Compound	Symmetry	System	Method	Remark	Result
monoclinic TaNi3Si2 (tantalum nickel silicide)	C2/m, monoclinic	-	PET-OMat-S (machine-learned potential)	-	formation energy -0.50 eV atom⁻¹
monoclinic C3La4Se3Y2	C2/m, monoclinic	-	HSE	doubtful	electron effective mass m* 0.19 m0
tetragonal AsCl5Rb2	I4mm, tetragonal	-	HISS	-	computed smallest valence-to-conduction band gap at the same k-point 4.787 eV
triclinic Cd2SSe4TeZn4	P1, triclinic	-	PET-OMAD-S+D3(BJ) (machine-learned potential)	-	cell volume per atom 23.7 Å³/atom
monoclinic Ca2ClN2	C2/c, monoclinic	-	PET-MAD-S 1.6 (machine-learned potential)	-	minimum optical phonon frequency ω_min at the Γ point (imaginary modes negative) 102.7 cm-1
monoclinic Y2Co intermetallic	C2/m, monoclinic	(10-1) slab, Y-terminated, with Y and Co beneath	r²SCAN	-	tensile surface stress τ averaged over in-plane directions 0.4 N/m
Zr0.35Hf0.65Se3	P21/m, monoclinic	substitutionally disordered alloy	r2SCAN+rVV10	-	enthalpy of mixing 0.0 meV per atom; regular solution parameter Ω 0.001 eV per shared site; theoretical density 6.72 g/cc; excess volume over the linear Vegard interpolation between end members 0.1 %
tetragonal AlHf2NbO8 (aluminum hafnium niobium oxide)	I-4m2, tetragonal	-1.6% (001) biaxial strain	DD-RSH-CAM	-	computed smallest valence-to-conduction band gap at the same k-point 5.194 eV; median optical excitation energy 11.39 eV
cubic Cr4PdAlS8 (chromium palladium aluminum sulfide)	F-43m, cubic	tetrahedral magnetic structure	LDA	-	net magnetization 0.00 Bohr magnetons per atom
monoclinic CdCuO6Se2	P21/c, monoclinic	-	r²SCAN	-	cell length a 7.495 Å; unit cell dimension b 10.497 Å; lattice constant c 7.285 Å; lattice parameter β 93.77 deg
half-Heusler NiSbY (111)	-	Sb-terminated, with Ni beneath, from the bulk band edges	r²SCAN	-	surface ionisation energy 5.08 eV
rhombohedral Co2MgO6Sb	R3, rhombohedral	300 K	r2SCAN+U	-	median free path ℓ of the phonons that carry heat 86 nm; κ-weighted median phonon speed 3.9 km s⁻¹; median phonon scattering time for heat-carrying modes 18 ps
rhombohedral LiNO3 (10-14)	R-3c, rhombohedral	O-terminated, with LiNO beneath, from the bulk band edges	HSE	-	surface ionisation energy 8.66 eV
orthorhombic InI(010)/cubic antiperovskite Ca3PN(100)	-	-	r2SCAN+rVV10 with HSE06 band edges	-	VBO (film relative to the substrate) -0.51 eV; CBO (film relative to the substrate) -0.72 eV
CrB-type PdZr	-	-	r²SCAN	-	% change in a per 1% change in cell volume 0.55; percent change in lattice parameter b per 1% change in volume 0.31; axial strain ε_c (%) at a volume strain of 1% 0.14
cubic ZnS(110)/cubic Cu3NbSe4(110)	-	-	r2SCAN+rVV10	-	ideal work of separation 0.728 J m-2; minimum distance across the interface d_min 2.20 Å; interfacial dipole shift 0.195 eV
rhombohedral Ba2MgRh intermetallic	R3m, rhombohedral	-	r2SCAN+rVV10	-	interband part of Im ε(ω) at a photon energy of 3 eV 8.6; interband part of Im ε(ω) at a photon energy of 5 eV 2.5
trigonal LiCeCuP2 (lithium cerium copper phosphide)	P3m1, trigonal	-	r2SCAN+SOC	-	r2SCAN band gap with spin-orbit coupling 0.46 eV
monoclinic Na2CePrSe4 (sodium cerium praseodymium selenide)	P2/m, monoclinic	-	r2SCAN+rVV10	-	closest Ce–Se contact distance 2.98 Å; closest Pr–Se contact distance 2.98 Å; closest Na–Se contact distance 3.05 Å
Cu2IrO5	C2/c	(132) surface, ending in Cu0.5O (out of Cu2IrO5) over Cu1.5IrO4 (out of Cu2IrO5) and Cu2IrO5	r²SCAN	-	outward shift δz of outer Cu atoms with respect to mid-slab -0.19 Å; outward shift δz of outer O atoms with respect to mid-slab -0.10 Å
tetragonal O3PbTe	-	-	r²SCAN	signs depend on the cell's orientation	Pockels coefficient r33 -4.39 pm/V; Pockels coefficient r13 -1.29 pm/V; Pockels coefficient r51 0.08 pm/V; Pockels coefficient r41 0.06 pm/V
tetragonal ZrCoGe (zirconium cobalt germanide)	P4/nmm, tetragonal	-	GGA-PBEsol	-	cell volume per atom 15.2 Å³/atom
orthorhombic TiCrP (titanium chromium phosphide)	Pnma, orthorhombic	-	r²SCAN	-	formation energy -0.94 eV atom⁻¹
LaTa3O9	Pnma	La vacancy	HSE	further charges may be stable	(3+/2+) CTL above the VBM 0.04 eV; (3+/2+) CTL below the CBM 4.26 eV; (2+/+) CTL above the VBM 0.94 eV; (2+/+) CTL below the CBM 3.36 eV; (+/-) CTL above the VBM 1.13 eV; (+/-) CTL below the CBM 3.17 eV